DFT results

We ran DFT-r2SCAN on MnRh6Sc5 (Immm) and found that its formation energy from the elements is -0.99 eV/atom.

We ran DFT-PBEsol on the (110) surface of AlCrHfRu (F-43m) (slab thickness = 15.4 Å) and found that its average nearest-neighbor distance ⟨dNN⟩ is 2.647 Å, its slab thickness between the outermost nuclei is 13.28 Å and its shortest interatomic distance d_min is 2.550 Å.

We ran DFT-r2SCAN on PdPtRhSb (P4/nmm) and found that its Rh 4d PDOS at EF (states/eV/Rh atom) is 0.50, its Pd 4d PDOS at EF (states/eV/Pd atom) is 0.31, its Pt 5d PDOS at EF (states/eV/Pt atom) is 0.28, its Sb 5s PDOS at EF (states/eV/Sb atom) is 0.035 and its Sb 5p PDOS at EF (states/eV/Sb atom) is 0.19.

When IrRu3Si3Zr2 (Amm2) is calculated with DFT-HSE06, the electronic density of states near the Fermi level (within about 0.2 eV) is 0.316 states/eV per atom.